K2PbP4O12 [I-4], p-type conduction | HSE06+SOC | thermoelectric power at room temperature and a carrier density of 1e+18 cm⁻³ 547 μV K⁻¹ | thermoelectric power at room temperature and a carrier density of 1e+19 cm⁻³ 350 μV K⁻¹ | thermoelectric power at room temperature and a carrier density of 1e+20 cm⁻³ 168 μV K⁻¹ | thermoelectric power at room temperature and a carrier density of 1e+21 cm⁻³ 55 μV K⁻¹
PtS [P42/m], electron transport | HSE06+SOC | thermoelectric power at room temperature and a carrier density of 1e+18 cm⁻³ -472 μV K⁻¹ | thermoelectric power at room temperature and a carrier density of 1e+19 cm⁻³ -275 μV K⁻¹ | thermoelectric power at room temperature and a carrier density of 1e+20 cm⁻³ -100 μV K⁻¹ | thermoelectric power at room temperature and a carrier density of 1e+21 cm⁻³ -44 μV K⁻¹
BaAu2O4 [I41/a], electrons | r²SCAN+SOC (remark: The electrons are so heavy that they may hop rather than move in bands, which the calculation assumes) | thermoelectric power at room temperature and a carrier density of 1e+18 cm⁻³ -737 μV K⁻¹ | thermoelectric power at room temperature and a carrier density of 1e+19 cm⁻³ -539 μV K⁻¹ | thermoelectric power at room temperature and a carrier density of 1e+20 cm⁻³ -342 μV K⁻¹ | thermoelectric power at room temperature and a carrier density of 1e+21 cm⁻³ -152 μV K⁻¹
ZrSiSe [P4/nmm], p-type conduction | HSE06+SOC | thermoelectric power at room temperature and a carrier density of 1e+18 cm⁻³ 13 μV K⁻¹ | thermoelectric power at room temperature and a carrier density of 1e+20 cm⁻³ 38 μV K⁻¹ | thermoelectric power at room temperature and a carrier density of 1e+21 cm⁻³ 32 μV K⁻¹